{"compound": "LiScNpS4", "space_group": "Imma", "method": "DFT-r2SCAN", "nearest neighbours (Li–S) [Å]": 2.50, "nearest neighbours (Sc–S) [Å]": 2.60, "nearest neighbours (Np–S) [Å]": 2.68}